Calculated properties

With r²SCAN, we obtain for La2NCl (R-3m, rhombohedral) a cell volume (hexagonal axes, Z = 3) of 264.2 Å³.
With r²SCAN+U, we obtain for RbLiO (Pnma, orthorhombic) a volume of the conventional unit cell (Z = 4) of 202.3 Å³.
With mBEEF, we obtain for Ti4IrPd (P4/mmm) a volume of the conventional unit cell (Z = 1) of 92.50 Å³.
Calculations on Sn2SbBr (P-6m2, hexagonal) with PET-OMAD-S (machine-learned potential) yield a unit-cell volume (4 atoms) of 123.3 Å³.
With r²SCAN, we obtain for Si2BON3 (R32, rhombohedral) a unit-cell volume (hexagonal axes) of 251.4 Å³ and a number of atoms in the cell of 21.
Calculations on orthorhombic Sr2Si with r²SCAN+rVV10 yield a unit-cell volume of 394.7 Å³, a number of atoms in the cell of 12 and a volume per atom of 32.89 Å³.
With LAK, we obtain for lawrencite (FeCl2) (R-3m) a volume of the unit cell (hexagonal axes, 9 atoms) of 202.0 Å³.
Calculations on chalcopyrite LiInTe2 (I-42d) with PBEsol+D3(BJ) yield a volume of the conventional unit cell (Z = 4) of 492.0 Å³ and a volume per atom of 30.75 Å³.
With HSEsol, we obtain for Lu11HfSb3SiO28 (C2/m, monoclinic) a volume of the conventional unit cell (88 atoms) of 1051 Å³.
With GFN1-xTB (tight binding), we obtain for B4N2PSb (Cm, monoclinic) a volume of the unit cell (16 atoms) of 173.5 Å³.
With r²SCAN+rVV10, we obtain for Pb3O2 (P4/nmm, tetragonal) a unit-cell volume of 1759 Å³ and a number of formula units Z of 16.
With HSE, we obtain for CsBe2F5 (P321, trigonal) a conventional cell volume of 134.6 Å³ and a number of formula units Z of 1.